Simulation summary

Calculations on MnPtCu2 in P4/mmm, no. 123 with DFT (PBEsol) (remark: doubtful) yield a magnetocrystalline anisotropy (positive for an easy axis) of -0.309 meV/atom and a magnetocrystalline anisotropy per volume (positive for an easy axis) of -3.834 MJ/m³.